Ag2Au3In in Cmmm was studied in DFT (r2SCAN), where its volume of the unit cell (24 atoms) equals 434.9 Å³.

B2 NiAl in Pm-3m was studied in DFT (PBE), where its volume of the unit cell equals 24.20 Å³ and its number of formula units Z equals 1.

orthorhombic intermetallic SrMg2Au in Cmcm, no. 63 was studied in DFT (r2SCAN), where its volume of the unit cell equals 419.2 Å³ and its number of formula units Z equals 4.

orthorhombic tin lead germanide SnPbGe2 in Pmm2, no. 25 was studied in MACE-MPA-0 (machine-learned potential), where its volume of the unit cell equals 122.2 Å³ and its number of formula units Z equals 1.

Within MACE-MPA-0 (machine-learned potential), CaLaRu2Sn2 in P4mm is found to have a volume of the unit cell of 149.9 Å³, a number of atoms in the cell of 6 and a volume per atom of 24.98 Å³.

orthorhombic cadmium zinc sulfide Cd2ZnS3 in Imm2, no. 44 was studied in PET-OMAD-S (machine-learned potential), where its volume of the unit cell (Z = 2) equals 273.0 Å³.

cubic intermetallic LiPdAl2 in Fm-3m, no. 225 was studied in PET-OMat-S (machine-learned potential), where its volume of the unit cell equals 227.3 Å³, its number of atoms in the cell equals 16 and its volume per atom equals 14.20 Å³.

Within DFT (LDA), TiZrB4 in P6/mmm is found to have a volume of the unit cell (6 atoms) of 54.03 Å³ and a volume per atom of 9.004 Å³.

Within RPBE, NbN in I41md is found to have a volume of the unit cell of 88.68 Å³ and a number of atoms in the cell of 8.

Within hybrid DFT (HSE06), orthorhombic rubidium lithium fluoride RbLiF2 in Cmcm, no. 63 is found to have a volume of the unit cell of 248.7 Å³ and a number of formula units Z of 4.

Within r²SCAN+rVV10, MgAgAs-type LuNiSb is found to have a volume of the unit cell (Z = 4) of 238.2 Å³.

K4ThO4 in C2/m was studied in DFT (r2SCAN), where its volume of the unit cell (18 atoms) equals 376.0 Å³.